monoclinic La-Au-In compound La2AuIn2 (C2/m, no. 12) / DFT-r2SCAN / cell volume V (20 atoms): 572.6 Å³
BPSe4 (I-4) / DFT-PBEsol / conventional cell volume (12 atoms): 267.9 Å³
tetragonal Co-Pt-Ni compound Co3Pt2Ni3 (P4mm, no. 99) / PET-OMat-S (machine-learned potential) / conventional cell volume (8 atoms): 96.96 Å³ / volume per atom: 12.12 Å³
monoclinic ZrPt2CoSi4 (zirconium platinum cobalt silicide) (Pm, no. 6) / PET-OMat-S (machine-learned potential) / unit cell volume (8 atoms): 120.7 Å³ / volume per atom: 15.09 Å³
hexagonal Ti6BiSb (titanium bismuth antimonide) (P-6m2, no. 187) / RPBE / unit cell volume: 151.9 Å³ / number of atoms in the cell: 8 / volume per atom: 18.98 Å³
tetragonal Ba4 Br10 Ge1 (I4/m, no. 87) / GAM / unit cell volume: 1155 Å³ / number of atoms in the cell: 30
rhombohedral YBiTe3 (yttrium bismuth telluride) (R3m, no. 160) / r2SCAN+rVV10 / volume of the unit cell (hexagonal axes, 15 atoms): 517.6 Å³
trigonal Pt-Al compound Pt2Al3 (P-3m1, no. 164) / DFT-PBEsol / cell volume: 79.19 Å³ / number of formula units Z: 1